DFT results

Q: What does PET-OMat-S (machine-learned potential) give for Hf₃ZrW₂Si₆C₁₂ in P31m, trigonal?
A: The shear sound speed (polycrystalline) is 3.048 km/s and the Debye temperature (elastic) is 435.8 K.

Task: estimate the DFT-PBEsol result for InGaAlBAsN₃ in P1, triclinic.
Answer: shear sound speed (polycrystalline) 3.655 km/s and Debye temperature (elastic) 522.1 K

Task: estimate the DFT-PBEsol result for Sr₂YAgSe₄ in P2/m, monoclinic.
Answer: shear sound speed (polycrystalline) 2.153 km/s and Debye temperature (elastic) 241.1 K

Task: estimate the WC result for AgAlSTe in Cc, monoclinic.
Answer: shear sound speed (polycrystalline) 1.898 km/s and Debye temperature (elastic) 217.7 K

Q: What does DFT-r2SCAN give for KAlTe₂ in I4/mcm, tetragonal?
A: The shear sound speed (polycrystalline) is 1.850 km/s and the Debye temperature (elastic) is 190.7 K.

Task: estimate the DFT-PBEsol result for Cs₂Li₂TiTe₄ in C222, orthorhombic.
Answer: shear sound speed (polycrystalline) 1.426 km/s and Debye temperature (elastic) 143.8 K

Q: What does PET-OMat-S (machine-learned potential) give for Ga₂ScIn₃N₆ in P1, triclinic?
A: The shear sound speed (polycrystalline) is 3.241 km/s and the Debye temperature (elastic) is 443.7 K.

Task: estimate the DFT-PBEsol result for HgZnS₂ in Pmc2₁, orthorhombic.
Answer: shear sound speed (polycrystalline) 1.937 km/s and Debye temperature (elastic) 231.1 K